Computed values

VCo5 (space group Cmmm, #65) / PBEsol+SOC (remark: doubtful) / magnetic moment: 4.40 μB/formula unit
Li8Ti18N27 (space group P-31m, #162) / DFT-r2SCAN / magnetic moment per formula unit: 0.00 μB
orthorhombic BeSiN2 (space group Pna21) / DFT-r2SCAN / net magnetic moment: 0.00 μB per formula unit
ThTe (space group P63/mmc) / DFT-r2SCAN / net moment per formula unit: 0.00 μB
K3VO4·2H2O (space group I-42d, #122) / DFT-r2SCAN / magnetic moment: 0.00 μB/formula unit
Bi2Se (space group P-3m1, #164) / DFT-PBEsol / net moment per formula unit: 0.00 μB
TiWAl4 (space group F222, #22) / DFT (LDA) / total magnetic moment per formula unit: 0.00 μB
SrOsO3 (space group Pnma) / DFT-r2SCAN / net magnetic moment: 2.0 μB/formula unit
TlGaTe2 (space group I4/mcm, #140) / r2SCAN+rVV10 / magnetic moment: 0.00 μB per formula unit
SrLaPt6P2 (space group P2/m, #10) / DFT-r2SCAN / magnetic moment: 0.00 μB/formula unit
Ru4Ge3 (space group I-43d, #220) / DFT-r2SCAN / total spin moment per formula unit: 1.23 μB
Ba2PbHfO6 (space group R-3, #148) / DFT-HSE06 / magnetic moment: 0.00 μB per formula unit
C6H4CuN6O4 (space group C2/m, #12) / r2SCAN+rVV10 / net moment per formula unit: 0.00 μB
CuSiO3 (space group P2/m) / r2SCAN+U / net moment: 0.00 μB/formula unit
Fe2Ni3 (space group I4/mmm, #139) / DFT-PBE / net magnetic moment: 7.04 μB/formula unit
Mn2CrSbO6 (space group R32) / r2SCAN+U / total spin moment: 0.00 μB/formula unit